Gd₃CuO₆ in P1̄, temperature: 300, grain: 50 | Boltzmann equation in r2SCAN+U | average phonon linewidth-to-frequency ratio at 300 K from the Boltzmann transport equation with r2SCAN+U: 2.57 % | wave-like tunneling fraction of the lattice thermal conductivity at 300 K from the Boltzmann transport equation with r2SCAN+U: 12.60 %
CaCrF5 in C2/c, temperature: 300 | Boltzmann equation in r2SCAN+U | average phonon linewidth-to-frequency ratio at 300 K from the Boltzmann transport equation with r2SCAN+U: 5.05 % | wave-like tunneling fraction of the lattice thermal conductivity at 300 K from the Boltzmann transport equation with r2SCAN+U: 19.70 %